HfTi3O5 (space group P-1) / r2SCAN+U / volume of the unit cell (18 atoms) 219.4 Å³
Hf3Ti3CoAs2 (space group P-62m) / r2SCAN / cell volume V 152.5 Å³ / number of atoms in the cell 9
CuIn5 (space group P4/mmm) / r2SCAN / conventional cell volume 138.5 Å³ / number of formula units Z 1
MgTiOs2 (space group Cmmm) / MS0 / volume of the unit cell 117.4 Å³ / number of formula units Z 2 / volume per atom 14.68 Å³
Mg4S2TeSe (space group P-4m2) / PBEsol / unit cell volume 413.4 Å³ / number of formula units Z 2
Re2Zn (space group P63/mmc) / r2SCAN / unit-cell volume 87.06 Å³ / number of atoms in the cell 6
CoPt5Si3 (space group I-4m2) / HSE12s / conventional cell volume 262.0 Å³ / number of atoms in the cell 18
Sn3Ge3Si2 (space group R3m) / r2SCAN / unit cell volume (hexagonal axes) 635.9 Å³ / number of atoms in the cell 24
LuZnGe (space group P63/mmc) / rev-vdW-DF2 / conventional cell volume (6 atoms) 113.4 Å³
NaZr3O2N2 (space group R-3m) / r2SCAN / volume of the unit cell (hexagonal axes) 292.6 Å³ / number of formula units Z 3
Li2TaNbO6 (space group R-3) / SevenNet-l3i5 (machine-learned potential) / conventional cell volume (hexagonal axes) 331.0 Å³ / number of formula units Z 3
C6H17GeN3S3 (space group P-1) / r2SCAN+rVV10 / volume of the conventional unit cell (60 atoms) 573.0 Å³
Ca4Ga2Al (space group R-3m) / HSE06 / unit cell volume (hexagonal axes, 21 atoms) 594.7 Å³
CoNiCu4Al4 (space group Cm) / LDA / cell volume V 249.2 Å³ / number of atoms in the cell 20 / volume per atom 12.46 Å³
LiBaYSe3 (space group Cmcm) / r2SCAN+rVV10 / volume of the conventional unit cell 628.1 Å³ / number of formula units Z 4 / volume per atom 26.17 Å³
Sr4Bi2O (space group I4/mmm) / r2SCAN+rVV10 / cell volume (Z = 2) 436.1 Å³
Ti3NbPt2 (space group P4/mmm) / GAM / conventional cell volume 98.56 Å³ / number of formula units Z 1 / volume per atom 16.43 Å³
TiPd6Ge6 (space group P6/mmm) / PET-OMat-S (machine-learned potential) / cell volume V (13 atoms) 216.8 Å³
MgZn4SeTe4 (space group R3m) / PBEsol / unit cell volume (hexagonal axes) 835.0 Å³ / number of formula units Z 3 / volume per atom 27.83 Å³
Zr5N4 (space group R-3m) / PET-OMat-S (machine-learned potential) / unit cell volume (hexagonal axes, Z = 3) 364.9 Å³ / volume per atom 13.51 Å³
ordered PbZr0.5Ti0.5O3 (space group Pmm2) / PBE / cell volume V 143.4 Å³ / number of atoms in the cell 10
La3Ru7 (space group P321) / r2SCAN / volume of the conventional unit cell (Z = 6) 1210 Å³
TiAl2 (space group Pmmn) / r2SCAN+rVV10 / volume of the conventional unit cell 97.67 Å³ / number of atoms in the cell 6
TaRuIrRh (space group Pmmm) / SCAN+rVV10 / unit cell volume 56.83 Å³ / number of formula units Z 1 / volume per atom 14.21 Å³
YBi3Ru4O14 (space group R-3m) / r2SCAN / unit-cell volume (hexagonal axes) 816.4 Å³ / number of formula units Z 3
Y8P3SeS4 (space group R-3m) / r2SCAN / unit-cell volume (hexagonal axes, 48 atoms) 1065 Å³
Ba2PbSnO6 (space group Fm-3m) / r2SCAN / unit cell volume (40 atoms) 596.8 Å³
ScAlN2 (space group P3m1) / PBEsol / volume of the conventional unit cell 48.87 Å³ / number of formula units Z 1
Mg3Zr5 (space group Amm2) / r2SCAN / volume of the conventional unit cell 364.3 Å³ / number of atoms in the cell 16
ZrO2 (space group C2/m) / PBEsol / cell volume V 352.6 Å³ / number of atoms in the cell 24
rhombohedral Cr2S3 (space group R-3) / r2SCAN / cell volume V (hexagonal axes, Z = 6) 516.6 Å³
zinc-blende ZnS (space group F-43m) / PET-OMat-S (machine-learned potential) / unit cell volume 161.7 Å³ / number of atoms in the cell 8